1. GePd6Sr2 (C2/m): r²SCAN N(EF) 0.25 per eV per atom